DFT results

BaRu$_{2}$Sb$_{2}$ in I4/mmm, tetragonal was studied in DFT (PBEsol), where its frequency of the lowest Γ-point optical mode (negative values denote imaginary frequencies) equals 88.11 cm-1.
Within r2SCAN meta-GGA, Ga2AsSb in P-4m2 is found to have a frequency of the lowest Γ-point optical mode (negative values denote imaginary frequencies) of 46.93 cm-1, a directionally averaged lattice thermal conductivity κ$_{L}$ at 300 K of 21.40 W m-1 K-1, a lattice contribution to the thermal conductivity normal to the c axis at 300 K of 22.48 W m-1 K-1, a lattice thermal conductivity parallel to c (300 K) of 19.23 W m-1 K-1 and an isotropic average of the lattice thermal conductivity tensor at 300 K in the absence of isotopic disorder of 21.83 W m-1 K-1.